compound  space group  method  Allen–Dynes logarithmic average frequency [meV]  clean-limit London penetration depth [nm]  superconducting coherence length in the clean limit [nm]  electron–phonon coupling constant times mean square phonon energy [meV²]
Th4CSe3  R-3m  DFT-PBEsol  11.4  55  2485  124